Calculated properties

Li2FeIn2O5 (Cm) by r2SCAN+U => unit-cell volume 214.4 Å³, number of atoms in the cell 20